At the r2SCAN+rVV10 level, Au2SiTe3 (Imm2) shows an ε″ (interband, 3 eV) of 12 and an ε″ (interband, 5 eV) of 7.2.